1. trigonal In2Ga4O9 (#165): r2SCAN rms displacement of In along c at 298 K 0.064 Å, root-mean-square displacement of indium perpendicular to the c axis at 298 K 0.060 Å, rms displacement of Ga along c at 298 K 0.067 Å, root-mean-square displacement of gallium perpendicular to the c axis at 298 K 0.061 Å, rms displacement of O along c at 298 K 0.075 Å, root-mean-square displacement of oxygen perpendicular to the c axis at 298 K 0.067 Å
2. monoclinic Ba2NbN3 (#15): r2SCAN rms displacement of Ba along the a axis at 298 K 0.107 Å, root mean square displacement (RMSD) of Ba along the crystallographic b axis at 298 K 0.095 Å, rms displacement of Ba along c at 298 K 0.097 Å, rms displacement of Nb along the a axis at 298 K 0.070 Å, root mean square displacement (RMSD) of Nb along the crystallographic b axis at 298 K 0.077 Å, rms displacement of Nb along c at 298 K 0.072 Å
3. ScIn2VO6 (R3): r²SCAN+U rms displacement of O along c at 298 K 0.082 Å, root-mean-square displacement of oxygen perpendicular to the c axis at 298 K 0.074 Å
4. monoclinic BaSr2Mn2Si4O14 (#5): r²SCAN+U rms displacement of Mn along the a axis at 298 K 0.075 Å, root mean square displacement (RMSD) of Mn along the crystallographic b axis at 298 K 0.070 Å, rms displacement of Mn along c at 298 K 0.067 Å, rms displacement of Si along the a axis at 298 K 0.070 Å, root mean square displacement (RMSD) of Si along the crystallographic b axis at 298 K 0.068 Å, rms displacement of Si along c at 298 K 0.068 Å
5. monoclinic CaFe2Si4O12 (#5): r²SCAN+U rms displacement of Ca along the a axis at 298 K 0.107 Å, root mean square displacement (RMSD) of Ca along the crystallographic b axis at 298 K 0.072 Å, rms displacement of Ca along c at 298 K 0.083 Å, rms displacement of Fe along the a axis at 298 K 0.068 Å, root mean square displacement (RMSD) of Fe along the crystallographic b axis at 298 K 0.068 Å, rms displacement of Fe along c at 298 K 0.067 Å
6. Sn3GeTe4 (R3m): r²SCAN+rVV10 rms displacement of Sn along c at 298 K 0.123 Å, root-mean-square displacement of tin perpendicular to the c axis at 298 K 0.125 Å, rms displacement of Ge along c at 298 K 0.127 Å, root-mean-square displacement of germanium perpendicular to the c axis at 298 K 0.141 Å, rms displacement of Te along c at 298 K 0.117 Å, root-mean-square displacement of tellurium perpendicular to the c axis at 298 K 0.111 Å
7. BiGeSbO6 (P312): r2SCAN rms displacement of O along c at 298 K 0.084 Å, root-mean-square displacement of oxygen perpendicular to the c axis at 298 K 0.078 Å
8. HfS2 (R-3m): r²SCAN+rVV10 rms displacement of Hf along c at 298 K 0.134 Å, root-mean-square displacement of hafnium perpendicular to the c axis at 298 K 0.078 Å, rms displacement of S along c at 298 K 0.109 Å, root-mean-square displacement of sulfur perpendicular to the c axis at 298 K 0.090 Å
9. orthorhombic Cs2Sn2O3 (#62): r²SCAN+rVV10 rms displacement of Cs along the a axis at 298 K 0.157 Å, root mean square displacement (RMSD) of Cs along the crystallographic b axis at 298 K 0.146 Å, rms displacement of Cs along c at 298 K 0.153 Å, rms displacement of Sn along the a axis at 298 K 0.135 Å, root mean square displacement (RMSD) of Sn along the crystallographic b axis at 298 K 0.110 Å, rms displacement of Sn along c at 298 K 0.120 Å
10. monoclinic ThPo2Br2 (#12): r²SCAN+rVV10 rms displacement of Br along the a axis at 298 K 0.149 Å, root mean square displacement (RMSD) of Br along the crystallographic b axis at 298 K 0.157 Å, rms displacement of Br along c at 298 K 0.138 Å
11. hexagonal Ca3Mn(SO4)2(OH)6·3H2O (#194): r²SCAN+U rms displacement of Ca along c at 298 K 0.085 Å, root-mean-square displacement of calcium perpendicular to the c axis at 298 K 0.096 Å, rms displacement of Mn along c at 298 K 0.063 Å, root-mean-square displacement of manganese perpendicular to the c axis at 298 K 0.079 Å, rms displacement of H along c at 298 K 0.157 Å, root-mean-square displacement of hydrogen perpendicular to the c axis at 298 K 0.178 Å
12. Cu2(OH)3Cl (P21/m): r²SCAN+rVV10 rms displacement of Cu along the a axis at 298 K 0.122 Å, root mean square displacement (RMSD) of Cu along the crystallographic b axis at 298 K 0.082 Å, rms displacement of Cu along c at 298 K 0.091 Å, rms displacement of O along the a axis at 298 K 0.111 Å, root mean square displacement (RMSD) of O along the crystallographic b axis at 298 K 0.091 Å, rms displacement of O along c at 298 K 0.100 Å